Simulation summary

Within r²SCAN+rVV10 with HSE06 band edges, Pm-3m SrTiO3(100) on I-42d CuBSe2(101) is found to have a valence-band edge of SrTiO3 above that of CuBSe2 of -2.41 eV and a conduction-band edge of SrTiO3 above that of CuBSe2 of -1.42 eV. Within r²SCAN+rVV10 with dielectric-dependent hybrid r²SCAN band edges, I-42d CuInSe2(101) on I-42d CuAlSe2(101), fit 3 (remark: this method missed its lab check) is found to have a valence-band edge of CuInSe2 above that of CuAlSe2 of 0.23 eV and a conduction-band edge of CuInSe2 above that of CuAlSe2 of -1.56 eV. Within r²SCAN+rVV10 with HSE06 band edges, CuI (110) (F-43m) on top of CdSnAs2 (110) (I-42d) (remark: not checked against measurements) is found to have a valence-band edge of CuI above that of CdSnAs2 of -0.33 eV and a conduction-band edge of CuI above that of CdSnAs2 of 2.03 eV. ZnSiAs2 (110) (I-42d) on top of GaP (110) (F-43m) was studied in r²SCAN+rVV10 with dielectric-dependent hybrid r²SCAN band edges (remark: not checked against measurements), where its valence-band edge of ZnSiAs2 above that of GaP equals 0.39 eV and its conduction-band edge of ZnSiAs2 above that of GaP equals -0.14 eV. Bi2O2Te (103) (I4/mmm) on top of InP (110) (F-43m) was studied in r²SCAN+rVV10 with HSE06 band edges, where its valence-band edge of Bi2O2Te above that of InP equals 0.397 eV. Cmc21 Zn2PN3(100) on P63mc GaN(10-10) was studied in r²SCAN+rVV10 with HSE06 band edges, where its valence-band edge of Zn2PN3 above that of GaN equals 0.148 eV and its conduction-band edge of Zn2PN3 above that of GaN equals 1.16 eV. Within r²SCAN+rVV10 with HSE06 band edges, FeP2 (101) (Pnnm) on top of BaTiO3 (100) (Amm2) is found to have a valence-band edge of FeP2 above that of BaTiO3 of 2.01 eV and a conduction-band edge of FeP2 above that of BaTiO3 of 0.11 eV. Within r²SCAN+rVV10 with HSE06 band edges, CuI (10-10) (P6_3mc) on top of ZnWO4 (111) (P2/c) is found to have a valence-band edge of CuI above that of ZnWO4 of 3.38 eV and a conduction-band edge of CuI above that of ZnWO4 of 1.62 eV. Within r²SCAN+rVV10 with HSE06 band edges, K2S (110) (Fm-3m) on top of MgSiN2 (010) (Pna2_1) is found to have a valence-band edge of K2S above that of MgSiN2 of 1.03 eV and a conduction-band edge of K2S above that of MgSiN2 of -1.20 eV. InGaAs2 (112) (P-4m2) [zincblende (110)] on top of TiS2 (0001) (P-3m1) was studied in r²SCAN+rVV10 with HSE06 band edges, where its valence-band edge of InGaAs2 above that of TiS2 equals -0.21 eV and its conduction-band edge of InGaAs2 above that of TiS2 equals -0.26 eV. Within r²SCAN+rVV10 with HSE06 band edges, BaSrTi2O6 (110) (I4mm) [perovskite (100)] on top of Sr3Sn2O7 (100) (Cmcm) is found to have a valence-band edge of BaSrTi2O6 above that of Sr3Sn2O7 of 0.40 eV and a conduction-band edge of BaSrTi2O6 above that of Sr3Sn2O7 of -0.43 eV. Within r²SCAN+rVV10 with HSE06 band edges, CaO2H2 (0001) (P-3m1) on top of Zn2SnO4 (101) (Imma) [spinel (111)] is found to have a valence-band edge of CaO2H2 above that of Zn2SnO4 of -1.54 eV and a conduction-band edge of CaO2H2 above that of Zn2SnO4 of 1.79 eV. Within r²SCAN+rVV10 with HSE06 band edges, CdSe (10-10) (P6_3mc) on top of SrNiF6 (10-10) (R-3m) is found to have a valence-band edge of CdSe above that of SrNiF6 of 3.19 eV and a conduction-band edge of CdSe above that of SrNiF6 of 0.81 eV. Ca2Si (011) (Pnma) on top of Ta3N5 (001) (Cmcm) was studied in r²SCAN+rVV10 with HSE06 band edges, where its valence-band edge of Ca2Si above that of Ta3N5 equals 2.28 eV and its conduction-band edge of Ca2Si above that of Ta3N5 equals 0.723 eV. ZnTe (110) (F-43m) on top of InGaSb2 (100) (P-4m2) [zincblende (110)], fit 3 was studied in r²SCAN+rVV10 with dielectric-dependent hybrid r²SCAN band edges (remark: this method missed its lab check), where its valence-band edge of ZnTe above that of InGaSb2 equals -0.92 eV and its conduction-band edge of ZnTe above that of InGaSb2 equals 1.33 eV. Within r²SCAN+rVV10 with HSE06 band edges, YF3 (111) (Pnma) on top of SnO2 (100) (P4_2/mnm) is found to have a valence-band edge of YF3 above that of SnO2 of -1.78 eV and a conduction-band edge of YF3 above that of SnO2 of 5.68 eV. Within r²SCAN+rVV10 with HSE06 band edges, Nd2O3 (0001) (P-3m1) on top of MoSe2 (0001) (P6_3/mmc) (remark: 4f levels left out) is found to have a valence-band edge of Nd2O3 above that of MoSe2 of -1.39 eV and a conduction-band edge of Nd2O3 above that of MoSe2 of 2.48 eV. InSe (0001) (P6_3/mmc) on top of AlInAs2 (100) (P-4m2) [zincblende (110)] was studied in r²SCAN+rVV10 with HSE06 band edges, where its valence-band edge of InSe above that of AlInAs2 equals -0.408 eV and its conduction-band edge of InSe above that of AlInAs2 equals -0.685 eV. P4/nmm LaOCl(001) on Fm-3m BaO(100) was studied in r²SCAN+rVV10 with HSE06 band edges, where its valence-band edge of LaOCl above that of BaO equals -3.76 eV and its conduction-band edge of LaOCl above that of BaO equals -1.38 eV. Within r²SCAN+rVV10 with HSE06 band edges, B (10-11) (R-3m) on top of Si2N2O (010) (Cmc2_1) is found to have a valence-band edge of B above that of Si2N2O of 3.09 eV and a conduction-band edge of B above that of Si2N2O of -1.51 eV. Within r²SCAN+rVV10 with HSE06 band edges, AgAuF4 (112) (I4/mcm) on top of InSe (0001) (P6_3/mmc) is found to have a valence-band edge of AgAuF4 above that of InSe of -1.69 eV and a conduction-band edge of AgAuF4 above that of InSe of -0.508 eV. GaSb (110) (F-43m) on top of Ba2BiSbO6 (10-14) (R-3) was studied in r²SCAN+rVV10 with HSE06 band edges, where its valence-band edge of GaSb above that of Ba2BiSbO6 equals 2.10 eV and its conduction-band edge of GaSb above that of Ba2BiSbO6 equals 0.0143 eV. CrN (100) (Fm-3m) on top of InGaP2 (100) (P-4m2) [zincblende (110)] was studied in r²SCAN+rVV10 with HSE06 band edges, where its valence-band edge of CrN above that of InGaP2 equals -0.25 eV and its conduction-band edge of CrN above that of InGaP2 equals -0.41 eV. Within r²SCAN+rVV10 with HSE06 band edges, SrSe (100) (Fm-3m) on top of KInTe2 (211) (I4/mcm) is found to have a valence-band edge of SrSe above that of KInTe2 of -0.576 eV and a conduction-band edge of SrSe above that of KInTe2 of 0.754 eV. Within r²SCAN+rVV10 with dielectric-dependent hybrid r²SCAN band edges, CdSnP2 (101) (I-42d) on top of ZnSnAs2 (101) (I-42d), fit 3 (remark: not checked against measurements) is found to have a valence-band edge of CdSnP2 above that of ZnSnAs2 of -0.45 eV and a conduction-band edge of CdSnP2 above that of ZnSnAs2 of 0.21 eV. Within r²SCAN+rVV10 with HSE06 band edges, F-43m AlP(110) on I-42d ZnGeAs2(110), fit 4 (remark: this method missed its lab check) is found to have a valence-band edge of AlP above that of ZnGeAs2 of -1.30 eV and a conduction-band edge of AlP above that of ZnGeAs2 of -0.05 eV. Cmcm Ta3N5(001) on P42/mnm ZnF2(100) was studied in r²SCAN+rVV10 with HSE06 band edges, where its valence-band edge of Ta3N5 above that of ZnF2 equals 4.01 eV and its conduction-band edge of Ta3N5 above that of ZnF2 equals 0.10 eV. SiO2 (001) (I-42d) on top of SnO2 (100) (P4_2/mnm) was studied in r²SCAN+rVV10 with HSE06 band edges, where its valence-band edge of SiO2 above that of SnO2 equals -0.47 eV and its conduction-band edge of SiO2 above that of SnO2 equals 4.50 eV. Within r²SCAN+rVV10 with HSE06 band edges, BN (0001) (P6_3/mmc) on top of NiO (100) (Fm-3m) is found to have a valence-band edge of BN above that of NiO of -0.95 eV and a conduction-band edge of BN above that of NiO of -0.06 eV. HoAuSn (110) (F-43m) on top of Ge (110) (Fd-3m) was studied in r²SCAN+rVV10 with HSE06 band edges (remark: 4f levels left out), where its valence-band edge of HoAuSn above that of Ge equals -0.187 eV and its conduction-band edge of HoAuSn above that of Ge equals -0.818 eV. Si2CN4 (100) (Aea2) on top of MnO2 (100) (P4_2/mnm) was studied in r²SCAN+rVV10 with HSE06 band edges, where its valence-band edge of Si2CN4 above that of MnO2 equals 0.980 eV and its conduction-band edge of Si2CN4 above that of MnO2 equals 4.97 eV. Within r²SCAN+rVV10 with HSE06 band edges, MgS (100) (Fm-3m) on top of CaTiO3 (001) (Pnma) is found to have a valence-band edge of MgS above that of CaTiO3 of 2.11 eV and a conduction-band edge of MgS above that of CaTiO3 of 2.02 eV.